Crystal; Space group; Functional; Energy offset between the first and second valence bands [eV]
YHTe; No. 187; r2SCAN; 0.40
InAuMg2Se4; No. 121; r2SCAN+rVV10; 0.00
NbK7P4; No. 31; r2SCAN+rVV10; 0.00
Nb3SeCl7; No. 156; r2SCAN+rVV10; 0.02
Bi6O5F8; No. 1; r2SCAN; 0.09
Ag3As11; No. 8; r2SCAN+rVV10; 0.20
V5CdTl4O15Cl; No. 75; r2SCAN; 0.00
YP5O14; No. 15; r2SCAN; 0.00